DFT results

PBEsol+DMFT at 600 K with a fixed double counting gives Ti8Nb (I4/mmm) a magnetic-ion contribution to the states at the poorer edge of the DMFT gap (0 if there is no gap or a wide band sets it) of 0.00 % and an electronic heat capacity coefficient by DMFT of 43.74 mJ/(mol K²).
PBEsol+DMFT gives MoWTl2O8 (Pmmm) a γel of 12.16 mJ/(mol K²).
DFT (r2SCAN) gives LaSc2Rh (Pnma) an energy above the convex hull of 67 meV atom⁻¹, a cohesive energy Ec of 4.84 eV per atom, a DOS at EF of 0.80 per eV per atom, an unenhanced Sommerfeld coefficient γ of 7.48 mJ/(mol K²) and a density of 5.59 g/cc.
DFT (r2SCAN) predicts that Zr2TiZn3 (P4/mmm) has an energy above the convex hull of 17 meV atom⁻¹, a cohesive energy Ec of 3.70 eV per atom, a DOS at EF of 0.20 per eV per atom, an unenhanced Sommerfeld coefficient γ of 2.88 mJ/(mol K²) and a density of 6.83 g/cc.
r2SCAN+rVV10 gives titanium niobium tantalum oxide glass (Nb/(Ti+Nb+Ta) = 0.3, Ta/(Ti+Nb+Ta) = 0.07) (remark: a learned potential made the glass) a phonon contribution to the entropy at 300 K of 2.13 k_B per atom and a zero-point energy per atom of 74.0 meV atom⁻¹.
DFT (r2SCAN) predicts that ScPt6Sn (P4/mmm) has an energy above the convex hull of 0.0 meV atom⁻¹, a cohesive energy Ec of 5.94 eV per atom, a DOS at EF of 0.52 per eV per atom, an unenhanced Sommerfeld coefficient γ of 9.76 mJ/(mol K²), a density of 17.28 g/cc and a formation energy with SOC of -0.729 eV per atom.
DFT (r2SCAN) predicts that Nb2FeRh9 (P4/mmm) has an energy above the convex hull of 12 meV atom⁻¹, a cohesive energy Ec of 5.96 eV per atom, a DOS at EF of 0.61 per eV per atom, an unenhanced Sommerfeld coefficient γ of 17.2 mJ/(mol K²) and a density of 11.42 g/cc.
DFT (r2SCAN) predicts that Mg6PdSn (P4/mmm) has an energy above the convex hull of 80 meV atom⁻¹, a cohesive energy Ec of 2.44 eV per atom, a DOS at EF of 0.32 per eV per atom, an unenhanced Sommerfeld coefficient γ of 6.00 mJ/(mol K²), a density of 3.83 g/cc and a formation energy with SOC of -0.233 eV per atom.
DFT (r2SCAN) predicts that CaIr3Ga2 (P6/mmm) has an energy above the convex hull of 34 meV atom⁻¹, a cohesive energy Ec of 5.41 eV per atom, a DOS at EF of 0.60 per eV per atom, an unenhanced Sommerfeld coefficient γ of 8.46 mJ/(mol K²), a density of 12.16 g/cc and a formation energy with SOC of -0.540 eV per atom.
PBEsol+DMFT gives a slab cut parallel to the (10-10) plane of Ta2Fe3Co (~12 Å thick, indexed on the ordered crystal's axes) a γel of 46.650 mJ/(mol K²).
PET-OMAD-S (machine-learned potential) predicts that Au3NbSe2Te2 (Cmm2) has a lowest zone-center optical phonon frequency (negative if imaginary) of 31.28 cm^-1, a coefficient of linear expansion at 300 K averaged over the three principal axes of 5.687 ×10⁻⁶ K⁻¹, a Gruneisen gamma at 300 K of 0.392, a constant-pressure heat capacity (Cp) at 300 K of 192.80 J/(mol K) and an entropy at 298.15 K of 357.44 J/(mol K).
DFT (r2SCAN) predicts that BaGe2P2 (P42mc) has a lattice vibrational entropy at 50 K of 21.5 J/(mol K), a lattice vibrational entropy at 100 K of 59.5 J/(mol K), a lattice vibrational entropy at 200 K of 122.0 J/(mol K), a lattice vibrational entropy at 298 K of 165.5 J/(mol K), a lattice vibrational entropy at 600 K of 249.0 J/(mol K) and a lattice vibrational entropy at 1000 K of 311.5 J/(mol K).